First-principles data

We ran PBE on Pt2SiGe (space group #26) and found that its volume of the conventional unit cell is 129.3 Å³, its number of atoms in the cell is 8 and its volume per atom is 16.16 Å³.
We ran PBEsol on BeCdSi2P4 (space group #82) and found that its cell volume V is 297.8 Å³ and its number of atoms in the cell is 16.
We ran LAK on GeHfO3 (space group #99) and found that its unit-cell volume (Z = 1) is 69.76 Å³ and its volume per atom is 13.95 Å³.
When zinc-blende indium(III) phosphide is calculated with MACE-MPA-0 (machine-learned potential), the unit-cell volume is 213.8 Å³ and the number of formula units Z is 4.